{"compound": "Al₃RuTi", "space_group": "P3m1", "method": "SevenNet-l3i5 (machine-learned potential)", "stiffness matrix element C44 [GPa]": 32.85, "Poisson's ratio from the Hill-averaged bulk and shear moduli": 0.377, "polycrystalline longitudinal sound velocity [km s⁻¹]": 6.117, "vt (polycrystal) [km s⁻¹]": 2.717, "θD from elastic constants [K]": 357.1}
{"compound": "V2FeRu3", "space_group": "P4/mmm", "method": "r²SCAN", "wavelength of the dip in reflectivity [nm]": 650, "reflectivity at the bottom of the spectral dip [%]": 59}
{"compound": "ordered BeTe₀.₆Se₀.₄", "space_group": "I4̄m2", "system": "for T = 600 K", "method": "r²SCAN", "Λ_median of heat-carrying phonons [nm]": 49, "median group velocity of heat-carrying phonons [km s⁻¹]": 2.2, "median lifetime of heat-carrying phonons [ps]": 22}
{"compound": "Rh₂ZnNa₂O₆", "space_group": "C2/m", "method": "r²SCAN", "electron effective mass [m_e]": 5.20}